Computed values

crystal & space group & case & functional & result & expt. \\
\hline
trigonal diiron silicide & P-3m1, trigonal & - & OFR2 & D(E) averaged from about 0.4 eV below to about 0.4 eV above EF 0.532 states/eV per atom; spin polarization P close to the Fermi level 44.23 %; largest local magnetic moment (spin contribution) 2.573 Bohr magnetons & - \\
monoclinic Sn2H2Cl4 & P21/c, monoclinic & at 1 GPa & r²SCAN+rVV10 & unit-cell parameter a 7.429 Å; lattice parameter b 6.025 Å; c-axis length 8.485 Å; crystallographic density Dx 3.486 g/cm^3; mean distance to the closest neighbouring atom 2.020 Å; minimum distance from H to its nearest neighbors 1.695 Å & - \\
ZnSiAsP & Cc & - & r2SCAN meta-GGA & nb 3.188; refractive index n for polarisation along θ = 66° from z, φ = 0° from x 3.188; refractive index n for polarisation along θ = 24° from z, φ = 180° from x 3.212 & - \\
hexagonal IrMn2N & P-6m2, hexagonal & - & r2SCAN meta-GGA & unit-cell parameter a 2.651 Å; c-axis length 6.600 Å & - \\
monoclinic potassium lanthanum tetraphosphate & P21, monoclinic & - & r2SCAN meta-GGA & Frohlich coupling strength for holes 9.19; average LO phonon energy 56 meV & - \\
Mg2In3TiS8 & R-3m & - & r²SCAN and HSE06 & maximum polar-mode LO frequency ωLO 392 cm-1 & - \\
ZrHfCrSe & Pmma & 2 + 2 superlattice & r2SCAN meta-GGA & formation energy from the elements -0.44 eV per atom & - \\
monoclinic Al2CaBa2P4 & C2/m, monoclinic & - & r²SCAN+rVV10 and r²SCAN & wavenumber ν̃ of the most intense IR line 319 cm-1; highest infrared intensity among the vibrational modes 1104 km/mol; total integrated IR intensity 5287 km/mol; maximum polar-mode LO frequency ωLO 470 cm-1 & - \\
trigonal CAS2 & P-3c1, trigonal & - & r2SCAN meta-GGA & static relative permittivity 6.1 & CaAl2Si2O8 (anorthite, P-1): static permittivity = 7.4 (ceramic, microwave frequency) \\
monoclinic Al3InTe6 & Pm, monoclinic & gap: HSE06, wavelength: 589, thickness: 500 & r²SCAN with independent particles and HSE06's gap, at long wavelengths & zero-frequency IPA refractive index n(0) 2.71; long-wavelength birefringence in the independent-particle approximation 0.100 & - \\
tetragonal MgLi5N4 & P4/m, tetragonal & - & r2SCAN meta-GGA & magnetization M 0.00 μB/atom & - \\
orthorhombic GaBiTe & Pnma, orthorhombic & - & r²SCAN+rVV10 & formation energy from the elements -0.25 eV per atom & - \\